We ran phonons alone in r²SCAN, at 300 K on La5AsS4 (No. 139) and found that its mean free path of electrons at 300 K in r2SCAN, with any correction for spin-orbit coupling is 7.5 nm and its phonon-limited resistivity at 300 K is 22.27 μΩ cm.
We ran phonons alone in r²SCAN, at 300 K on Ti5Si3 (titanium silicide) (No. 193) and found that its mean free path of electrons at 300 K in r2SCAN, with any correction for spin-orbit coupling is 4.8 nm and its phonon-limited resistivity at 300 K in r2SCAN, with any correction for spin-orbit coupling is 46.14 μΩ cm.
When HfZrNiP (hafnium zirconium nickel phosphide) (No. 11) is calculated with the Boltzmann equation for a metal (on r²SCAN's electron-phonon coupling, with PBEsol's spin-orbit correction), the mean free path of electrons at 300 K in r2SCAN, with any correction for spin-orbit coupling is 5.8 nm, the phonon-limited resistivity at 300 K is 39.06 μΩ cm, the resistivity at 300 K of a square wire 8 nm wide in r2SCAN, with any correction for spin-orbit coupling is 26.4 μΩ cm, the Drude lifetime of the electrons at 300 K in r2SCAN, with any correction for spin-orbit coupling is 14.6 fs, the ratio of the highest to the lowest resistivity by direction in r2SCAN, with any correction for spin-orbit coupling is 5.42 and the phonon-limited resistivity at 300 K along the best direction in r2SCAN, with any correction for spin-orbit coupling is 19.47 μΩ cm.
When Hf2Ti3N4 (hafnium titanium nitride) (No. 164) is calculated with the Boltzmann equation for a metal (on r²SCAN's electron-phonon coupling, with PBEsol's spin-orbit correction), the mean free path of electrons at 300 K in r2SCAN, with any correction for spin-orbit coupling is 4.1 nm, the phonon-limited resistivity at 300 K is 36.96 μΩ cm, the resistivity at 300 K of a square wire 8 nm wide in r2SCAN, with any correction for spin-orbit coupling is 37.9 μΩ cm, the Drude lifetime of the electrons at 300 K in r2SCAN, with any correction for spin-orbit coupling is 8.2 fs, the ratio of the highest to the lowest resistivity by direction in r2SCAN, with any correction for spin-orbit coupling is 1.79 and the phonon-limited resistivity at 300 K along the best direction in r2SCAN, with any correction for spin-orbit coupling is 26.05 μΩ cm.
When intermetallic ZrSn2 (No. 70) is calculated with the Boltzmann equation for a metal (on r²SCAN's electron-phonon coupling, with PBEsol's spin-orbit correction), the mean free path of electrons at 300 K in r2SCAN, with any correction for spin-orbit coupling is 12.4 nm, the phonon-limited resistivity at 300 K in r2SCAN, with any correction for spin-orbit coupling is 16.23 μΩ cm, the resistivity at 300 K of a square wire 8 nm wide in r2SCAN, with any correction for spin-orbit coupling is 34.2 μΩ cm, the Drude lifetime of the electrons at 300 K is 14.1 fs, the ratio of the highest to the lowest resistivity by direction in r2SCAN, with any correction for spin-orbit coupling is 1.20 and the phonon-limited resistivity at 300 K along the best direction in r2SCAN, with any correction for spin-orbit coupling is 15.02 μΩ cm.
We ran the Boltzmann equation for a metal (on r²SCAN's electron-phonon coupling, with PBEsol's spin-orbit correction) on CuSbSe (No. 31) and found that its mean free path of electrons at 300 K in r2SCAN, with any correction for spin-orbit coupling is 4.8 nm, its phonon-limited resistivity at 300 K in r2SCAN, with any correction for spin-orbit coupling is 51.66 μΩ cm, its resistivity at 300 K of a square wire 8 nm wide in r2SCAN, with any correction for spin-orbit coupling is 56.0 μΩ cm, its Drude lifetime of the electrons at 300 K in r2SCAN, with any correction for spin-orbit coupling is 6.4 fs, its ratio of the highest to the lowest resistivity by direction in r2SCAN, with any correction for spin-orbit coupling is 2.19 and its phonon-limited resistivity at 300 K along the best direction in r2SCAN, with any correction for spin-orbit coupling is 42.28 μΩ cm.